First-principles data

formula & space group & method & remark & result \\
\hline
O2 Ti1 & P4$_2$/nmc & vdW-DF-cx & - & conventional cell volume (6 atoms) 58.56 Å³ \\
O4 Sr1 Tl2 & Pnma & HSE06 & - & conventional cell volume 402.1 Å³; number of atoms in the cell 28 \\
Fe15GaGe4 & P4/mmm & r²SCAN & - & conventional cell volume (20 atoms) 244.6 Å³ \\
Zn4SSe2Te & P3m1 & PET-MAD-S 1.6 (machine-learned potential) & - & conventional cell volume 186.8 Å³; number of atoms in the cell 8 \\
Rh2GeP & Pmc21 & r²SCAN & - & conventional cell volume 116.2 Å³; number of atoms in the cell 8 \\
FeSbAs & Pmn21 & r²SCAN & - & conventional cell volume (6 atoms) 110.6 Å³ \\
Cu2 O3 Zr1 & Cm & r²SCAN & - & conventional cell volume (24 atoms) 333.4 Å³ \\
MgTiN2 & R-3m & SevenNet-0 (machine-learned potential) & - & conventional cell volume (hexagonal axes, Z = 3) 119.4 Å³ \\
Ge & Cmcm & MS-PBEl & - & conventional cell volume (4 atoms) 76.09 Å³ \\
Cs1 In1 S2 & I$\bar{4}$m2 & SG4 & - & conventional cell volume 228.6 Å³; number of atoms in the cell 8; volume per atom 28.58 Å³ \\
Pd1 Ta5 & P$\bar{1}$ & SevenNet-0 (machine-learned potential) & - & conventional cell volume 107.4 Å³; number of formula units Z 1 \\
Ge1 O6 Si2 & C2 & r²SCAN & - & conventional cell volume (18 atoms) 232.4 Å³ \\
Mo1 Si4 W1 & Cmmm & GGA-PBEsol & - & conventional cell volume 160.5 Å³; number of formula units Z 2 \\
F5 Mo1 & C2/m & PBE+D3 & D3 may have made this false & conventional cell volume 734.9 Å³; number of atoms in the cell 48 \\
Gd1 O3 Sc1 & P6$_3$/mmc & GGA-PBEsol & - & conventional cell volume 136.8 Å³; number of atoms in the cell 10 \\
Ge2 Hf1 Pd2 & I4/mmm & HSE06 & - & conventional cell volume (Z = 2) 167.6 Å³ \\
Ag2 Cd3 Pd4 & Immm & PET-MAD-S 1.6 (machine-learned potential) & - & conventional cell volume 302.9 Å³; number of formula units Z 2 \\
O6 Pb1 Sn2 Sr1 & I$\bar{4}$2m & r²SCAN & - & conventional cell volume (Z = 2) 267.2 Å³ \\
K2LiCaBr5 & Cmc21 & r²SCAN+rVV10 & - & conventional cell volume 1082 Å³; number of formula units Z 4 \\
Ge1 Si1 & R$\bar{3}$m & LDA & - & conventional cell volume (hexagonal axes) 251.3 Å³; number of atoms in the cell 12 \\
ScAgAl & P-62m & r²SCAN & - & conventional cell volume 167.7 Å³; number of atoms in the cell 9; volume per atom 18.63 Å³ \\
C1 Ga1 Re2 & R3m & SevenNet-0 (machine-learned potential) & doubtful: it relaxed to a cell whose proportions differ from the given one's by over 8% & conventional cell volume (hexagonal axes) 155.8 Å³; number of formula units Z 3; volume per atom 12.99 Å³ \\
Cu3Au-type Ni$_3$Pt & - & MACE-MPA-0 (machine-learned potential) & - & conventional cell volume (4 atoms) 48.85 Å³; volume per atom 12.21 Å³ \\
Ba1 F10 Ga2 Sr1 & C2 & GGA-PBEsol & - & conventional cell volume 465.9 Å³; number of formula units Z 2 \\
Al1 O6 Sc2 Y1 & R$\bar{3}$ & OFR2 & - & conventional cell volume (hexagonal axes) 350.3 Å³; number of formula units Z 3; volume per atom 11.68 Å³ \\
Co1 Ni2 S6 & P$\bar{3}$ & r²SCAN & - & conventional cell volume (Z = 4) 538.2 Å³ \\
LaTi2PdRh & I4mm & LDA & - & conventional cell volume (Z = 2) 192.1 Å³ \\
Se4 Ti5 & I4/m & GAM & - & conventional cell volume 326.1 Å³; number of formula units Z 2 \\
Ba4U2Sb3S3 & P-6m2 & r²SCAN & - & conventional cell volume (12 atoms) 413.6 Å³ \\
LaTeF & P4/nmm & PET-MAD-S 1.6 (machine-learned potential) & - & conventional cell volume 142.8 Å³; number of formula units Z 2 \\
YAlI & P-3m1 & r²SCAN+rVV10 & - & conventional cell volume (6 atoms) 179.2 Å³; volume per atom 29.86 Å³ \\
N5 Zr8 & P$\bar{4}$m2 & r²SCAN & - & conventional cell volume (Z = 1) 194.6 Å³ \\